[DFT-r2SCAN] InVO2 (space group C2/m): mean V spin moment together with the spin it induces in its surroundings = 1.83 Bohr magnetons
[DFT-r2SCAN] Ga2AlN2As (space group P3m1), at 4 GPa: unit-cell parameter a = 3.369 Å, c = 16.95 Å, crystal density = 5.367 g/cm³, ⟨d_NN⟩ = 2.005 Å, minimum first-shell coordination distance d_min of Ga = 1.939 Å, distance from Ga to its farthest first-shell neighbor = 2.018 Å
[DFT-HSE06] MnTaNbO6 (space group P21212): maximum absolute local magnetic moment on Mn (atomic-sphere integration) = 4.24 Bohr magnetons
[r²SCAN with HSE06 band edges] BaCu4S3 (space group Cmcm), Pm on Cu's site, site 8f at 0 0.09 0.52 (remark: further charges may be stable; The perfect crystal gains by a distortion that a defect or a carrier set off in another calculation, so it is probably unstable at 0 K, and these numbers are for the undistorted form; 4f levels left out): double donor level (+/2+) above E_v = 0.84 eV, double donor level (+/2+) below E_c = 0.04 eV, donor level (0/+) above E_v = 0.87 eV, donor level (0/+) below E_c = 0.01 eV
[DFT-r2SCAN] Pd2CuZn6 (space group P6/mmm): Bader volume averaged over Pd sites = 16.9 Å^3, Bader volume averaged over Cu sites = 13.8 Å^3, Bader volume averaged over Zn sites = 12.6 Å^3
[r²SCAN+rVV10 with HSE06 band edges] InAlAs2 (space group R3m), In antisite on the Al site (In_Al), optimal growth conditions for forming the defect (remark: Its formation energy is below zero at every Fermi level, so either the crystal takes up this defect in bulk, or a competing phase that would limit it isn't listed): defect formation energy with E_F halfway between the VBM and CBM = -0.12 eV
[r²SCAN with HSE06 band edges] NaY(PO4)F (space group C2/m), Na monovacancy (V_Na) (remark: further charges may be stable): unpaired electron count at charge 0 = 1, unpaired electron count at charge -1 = 0.00
[DFT-r2SCAN] NaGdSe2(11-20) (space group R-3m), 8.3 Å thick film: surface energy per unit area = 0.76 J m-2
[BEEF-vdW] KMnF4 (space group P21/c), (010) surface, 7.7 Å film: max. atomic spin moment m_s = 3.658 Bohr magnetons
[r²SCAN+U] Li2VBr4 (space group Cmmm): shortest V–Br bond length = 2.66 Å, shortest Li–Br bond length = 2.73 Å
[r²SCAN+rVV10] C11H17NO3S (space group P-1): N 2p PDOS per atom integrated over occupied states = 4.0, occupied N 2p band centre relative to the VBM = -4.24 eV, S 3p PDOS per atom integrated over occupied states = 1.5, occupied S 3p band centre relative to the VBM = -6.83 eV
[r²SCAN+rVV10 shifted to the HSE06 gap] AgScSnTe3 (space group Cmcm): RI (long-wavelength limit) = 4.09, ion-clamped dielectric constant = 16.7, refractive index n (λ = 589 nm) = 5.18, long-wavelength Δn = 0.260, birefringence (λ = 589 nm) = 0.409, photon energy hν at the 1 per micron onset of direct absorption = 1.44 eV
[DFT-r2SCAN] Hf4ZrRh (space group P4/mmm), uniaxial [001] strain of -1%: N(E) within ~0.2 eV of E_F = 0.938 states/eV per atom, elastic strain energy = 0.679 meV atom⁻¹, uniaxial normal stress (compression negative) = -0.742 GPa
[r²SCAN+rVV10] Lu5Au2Te2 (space group Cmce): interband ε_2 at 3 eV = 7.2, interband ε_2 at 5 eV = 9.4
[r²SCAN+rVV10] BaSrTe4 (space group P4/nbm): Ba 5p PDOS per atom integrated over occupied states = 6.0, occupied Ba 5p band centre relative to the VBM = -13.74 eV, Te 5s PDOS per atom integrated over occupied states = 1.9, occupied Te 5s band centre relative to the VBM = -11.16 eV, Te 5p PDOS per atom integrated over occupied states = 4.7, occupied Te 5p band centre relative to the VBM = -2.69 eV
[DFT-HSE06] CaHfTi2O7 (space group P-1): computed energy band gap = 4.63 eV
[r²SCAN+rVV10] Sc12Ir3Br16 (space group P-1): bulk modulus K = 17 GPa
[DFT-r2SCAN] KEu2Si4O10F (space group P21/c): VB1–VB2 splitting in the spin channel of the VBM = 0.00 eV
[r²SCAN+rVV10] TiGeTe6 (space group C2/m), (20-1) surface: surface energy per unit area = 0.19 J m-2
[r²SCAN+U] Ni4O(PO4)2 (space group P-1): shortest P–O bond length = 1.53 Å, shortest Ni–O bond length = 1.99 Å
[r²SCAN+SOC] SrAg2GeSeS3 (space group P1): valence-band spin splitting = 0.00 meV, k-linear spin-splitting coefficient of the valence band = 0.05 eV Å, spin-orbit-induced spin splitting in the conduction band = 0.00 meV, conduction-band spin-splitting constant α = 0.08 eV Å
[DFT-r2SCAN] AgAl(SO4)2 (space group C2/m): Bader volume averaged over Ag sites = 19.6 Å^3, Bader volume averaged over Al sites = 3.2 Å^3, Bader volume averaged over S sites = 3.4 Å^3, Bader volume averaged over O sites = 14.2 Å^3
[DFT-r2SCAN] Cr4ZnGaC2 (space group P-6m2): ω_p = 2.38 eV, RMS Fermi velocity = 3.00 ×10⁵ m/s, ρλ = 29.4 ×10⁻¹⁶ Ω m², min. plasma freq. = 0.99 eV, maximum plasma energy ħω_p = 2.83 eV, ρλ product along the best axis = 21.3 ×10⁻¹⁶ Ω m²
[r²SCAN+U] Sr2MnCrO6 (space group P4/mmm): total magnetic moment per atom = 0.10 μB per atom
[r²SCAN+U] In3CrF6 (space group Fm-3m): crystal density = 4.82 g/cm³
[DFT-r2SCAN] Ag3Au3Al2 (space group Pmmm): formation energy = -0.16 eV per atom
[DFT-r2SCAN] Ag3PdF7 (space group Cm): shear elastic modulus = 12.4 GPa, Young's modulus of elasticity = 34.5 GPa, Poisson's ratio (μ) = 0.39, crystal density = 6.06 g/cm³, inverse volume compressibility = 50.6 GPa, Ranganathan–Ostoja-Starzewski anisotropy index = 1.9
[DFT-r2SCAN] TiBiSe2 (space group P-6m2) (remark: doubtful): spin polarization near E_F = 26.24 %
[DFT-r2SCAN] TaRhGe (space group F-43m): Fröhlich α (electrons) = 0.184, polaronic binding energy of a conduction electron = 6.2 meV, m*_pol (electron) = 0.28 mₑ, ⟨ħω_LO⟩ = 34 meV
[DFT-r2SCAN] YbMgGa4 (space group P-6m2): Eliashberg coupling constant λ = 0.17, partial λ of the lowest three phonon branches relative to λ_tot = 28 %, superconducting critical temperature T_c = 0.00 K, anisotropic superconducting transition temperature = 0.00 K, γ (with electron-phonon mass enhancement) = 4.0 mJ/(K² mol of formula units), Fermi-level density of states g(E_F) summed over spin = 0.24 per eV per atom
[r²SCAN with HSE06 band edges] Ba3Hf2O7 (space group I4/mmm), Dy at the Ba position (Dy_Ba), Wyckoff 4e, x = 0, y = 0, z = 0.19 (remark: further charges may be stable): E_ZPL (hole capture, initial charge 0) = 4.84 eV, E_rel (h⁺ capture at q = 0) = 1.31 eV, mean phonon energy ħω for hole capture at q = 0 = 39 meV, ΔE_b (classical, nonradiative hole capture, q = 0) = 2.37 eV, emission peak energy for radiative hole capture in charge state 0 = 3.53 eV, emission bandwidth at 300 K for hole capture by a center of charge 0 = 0.67 eV
[DFT-PBEsol] HgPbSe (space group P3m1), same cell size and shape as HgSnSe (remark: doubtful: differences from other cells or methods may come from unequal k-meshes, smearings or other settings): minimum optical phonon frequency ω_min at the Γ point (imaginary modes negative) = 71.64 1/cm